{"formula": "OsZrP", "sg": "No. 189", "xc": "r2SCAN", "unit-cell volume (9 atoms) [Å³]": 138.1}
{"formula": "InGa3S4", "sg": "Cm", "xc": "rev-vdW-DF2", "unit-cell volume [Å³]": 730.5, "number of atoms in the cell": 32}